[r²SCAN] Cu24Al7Sn [Imm2]: unit-cell volume (Z = 2) = 787.2 Å³, volume per atom = 12.30 Å³